{"compound": "Nb3SiC", "space_group": "Cmcm, orthorhombic", "method": "r2SCAN meta-GGA", "cell volume V (Z = 4) [Å³]": 287.7, "volume per atom [Å³]": 14.39}
{"compound": "Mg4Be3S6Se", "space_group": "R3m, rhombohedral", "method": "PET-OMat-S (machine-learned potential)", "cell volume V (hexagonal axes) [Å³]": 827.7, "number of formula units Z": 3, "volume per atom [Å³]": 19.71}
{"compound": "W2MoTe2Se4", "space_group": "P3m1, trigonal", "method": "r2SCAN+rVV10", "cell volume V (Z = 1) [Å³]": 206.2}
{"compound": "TaMo3S4Se4", "space_group": "P3m1, trigonal", "method": "rVV10", "cell volume V [Å³]": 243.2, "number of atoms in the cell": 12}
{"compound": "Bi2Mn2Te5", "space_group": "P-3m1, trigonal", "method": "r2SCAN meta-GGA", "cell volume V [Å³]": 281.5, "number of formula units Z": 1}
{"compound": "GdOsH8", "space_group": "I4mm, tetragonal", "method": "r2SCAN meta-GGA", "cell volume V [Å³]": 166.2, "number of formula units Z": 2}
{"compound": "PtRh3Al4", "space_group": "Im-3m, cubic", "method": "GGA-PBEsol", "cell volume V (16 atoms) [Å³]": 215.0}
{"compound": "MnPd2Li", "space_group": "Fm-3m", "method": "GGA-PBEsol", "cell volume V (Z = 4) [Å³]": 217.3, "volume per atom [Å³]": 13.58}
{"compound": "SiAl2", "space_group": "P6_222, hexagonal", "method": "RPBE", "cell volume V [Å³]": 145.3, "number of atoms in the cell": 9}
{"compound": "Gd3YIr6Ga2", "space_group": "R3m", "method": "SevenNet-l3i5 (machine-learned potential)", "cell volume V (hexagonal axes, Z = 3) [Å³]": 659.6}
{"compound": "Mg2CdHgZn2Te6", "space_group": "P2, monoclinic", "method": "DFT-LDA", "remark": "doubtful: the cell isn't fully relaxed", "cell volume V (Z = 1) [Å³]": 335.5, "volume per atom [Å³]": 27.95}
{"compound": "Pd2Ga", "space_group": "Pnma, orthorhombic", "method": "BEEF-vdW", "cell volume V (12 atoms) [Å³]": 185.3}